Calculated properties

crystal & space group & method & n(0) & ε_inf & index of refraction at 589 nm & zero-frequency electronic birefringence Δn(0) & double refraction for 589 nm light & direct-transition absorption onset at α = 1 × 10⁴ cm⁻¹ [eV] \\
\hline
Cd4 O5 Zn1 & I4, no. 79 & r2SCAN shifted to the HSE06 gap & 2.24 & 5.04 & 2.41 & 0.006 & 0.013 & 2.47 \\